Cu<sub>17</sub>Al<sub>16</sub>Si<sub>4</sub>O<sub>42</sub> [Cm] was studied in r²SCAN+U+rVV10, where its formation energy equals -2.40 eV atom⁻¹.
Within r2SCAN, Pd<sub>4</sub>Co<sub>3</sub>Sn<sub>2</sub> [C2/m] (remark: doubtful: it includes the strain energy of another functional's geometry) is found to have a formation energy of -0.14 eV atom⁻¹.
Mg<sub>3</sub>B<sub>6</sub>C [P6/m] was studied in r2SCAN, where its formation energy equals -0.05 eV atom⁻¹.
Within PET-MAD-S 1.6 (machine-learned potential), CaYAu2Sn2 [P-3m1] is found to have a formation energy of -0.79 eV atom⁻¹.
MnSnF<sub>6</sub> [P-1] was studied in PBEsol, where its formation energy equals -2.43 eV atom⁻¹.
ScRh4In3 [Pmmm] was studied in BLYP (remark: doubtful: it includes the strain energy of another functional's geometry), where its formation energy equals -0.50 eV atom⁻¹.
Within PBEsol+D3(BJ), LiHg<sub>2</sub>GaTe<sub>4</sub> [I-42m] is found to have a formation energy of -0.30 eV atom⁻¹.
Within r2SCAN, V<sub>6</sub>WMo<sub>5</sub> [Immm] is found to have a formation energy of -0.12 eV atom⁻¹.
Tl<sub>3</sub>Ga<sub>3</sub>S<sub>3</sub>Te<sub>2</sub>Se [P31m] was studied in rev-vdW-DF2 (remark: doubtful: it includes the strain energy of another functional's geometry), where its formation energy equals -0.25 eV atom⁻¹.
W<sub>2</sub>Co<sub>5</sub>Ir [Amm2] was studied in r2SCAN, where its formation energy equals 0.01 eV atom⁻¹.
SnO<sub>2</sub> [I-4] was studied in PBEsol, where its formation energy equals -1.31 eV atom⁻¹. As measured, SnO2 (tetragonal, P42/mnm) has a formation enthalpy of -580.7 kJ/mol (298 K).
TiOsFeAl [F-43m] was studied in PBEsol, where its formation energy equals -0.52 eV atom⁻¹.
Within r2SCAN, HfZr<sub>3</sub>C<sub>2</sub> [P-3m1] is found to have a formation energy of -0.70 eV atom⁻¹.
Ba<sub>2</sub>Pt<sub>4</sub>Bi<sub>3</sub>Sb [P-4m2] was studied in r²SCAN+rVV10, where its formation energy equals -0.71 eV atom⁻¹.
Within r2SCAN, LiTa<sub>3</sub>Ru<sub>4</sub> [I4/mmm] is found to have a formation energy of -0.46 eV atom⁻¹.
Within RPA@PBEsol, CoPt<sub>4</sub> [I4/mmm] (magnetic ordering: ferromagnetic) (remark: doubtful: it includes the strain energy of another functional's geometry) is found to have a formation energy of -0.09 eV atom⁻¹.
Within r2SCAN, KBiCd<sub>2</sub>F<sub>8</sub> [Pmmm] is found to have a formation energy of -2.59 eV atom⁻¹.
Within r2SCAN, AgCu2GaSe4 [Pmn21] is found to have a formation energy of -0.33 eV atom⁻¹.
Within rev-vdW-DF2, Pb<sub>2</sub>Bi<sub>2</sub>S<sub>5</sub> [P3m1] (P3m1-ordered, unlike-pair fraction 36%) is found to have a formation energy of -0.53 eV atom⁻¹.
Within r2SCAN, Sr<sub>3</sub>Ru<sub>2</sub>Sb<sub>4</sub>O<sub>18</sub> [P-31m] is found to have a formation energy of -1.94 eV atom⁻¹.
Within r²SCAN+rVV10, In<sub>36</sub>TcTe<sub>18</sub>Se<sub>17</sub> [P3m1] is found to have a formation energy of -0.47 eV atom⁻¹.
Within r²SCAN+rVV10, RhIn<sub>3</sub> [P4<sub>2</sub>/mnm] is found to have a formation energy of -0.39 eV atom⁻¹.
TiTa<sub>2</sub>Mn<sub>3</sub> [P4/mmm] was studied in r2SCAN, where its formation energy equals -0.12 eV atom⁻¹.
Mg<sub>7</sub>Si<sub>4</sub>O<sub>14</sub>(OH)<sub>2</sub> [C2] was studied in rVV10, where its formation energy equals -2.76 eV atom⁻¹.